crystal & space group & functional & RI at 589 nm (polarization ⊥ c) & refractive index n in the crystallographic c direction at λ = 589 nm \\
\hline
C9H3DyO6 & P4322 & r2SCAN+rVV10 shifted to the HSE06 gap & 1.51 & 1.60 \\